We ran PBEsol on GeScSbS4 (F222) and found that its volume of the unit cell is 595.8 Å³ and its number of formula units Z is 4. We ran HSE06 on Mg7S2Se2Te3 (R3m) and found that its cell volume (hexagonal axes, 42 atoms) is 1181 Å³ and its volume per atom is 28.11 Å³. When ordered Sn0.5Ge0.5O2 (Pnc2) is calculated with LAK, the unit cell volume is 128.4 Å³ and the number of atoms in the cell is 12. When In2GaAsSb2 (Imm2) is calculated with r²SCAN, the volume of the unit cell (Z = 2) is 368.8 Å³ and the volume per atom is 30.74 Å³.